{"compound": "Li24NiNb7O28", "space_group": "P1, no. 1", "method": "r2SCAN", "volume of the conventional unit cell (Z = 1) [Å³]": 586.2}
{"compound": "Al4BP5", "space_group": "R3m, no. 160", "method": "r2SCAN+SOC", "cell volume (hexagonal axes, 30 atoms) [Å³]": 565.7}
{"compound": "SiIn", "space_group": "Fm-3m, no. 225", "method": "PBEsol", "cell volume [Å³]": 170.3, "number of formula units Z": 4}
{"compound": "MnFeCoNi", "space_group": "Pmm2, no. 25", "method": "MEAM (force field)", "unit cell volume (Z = 1) [Å³]": 45.97}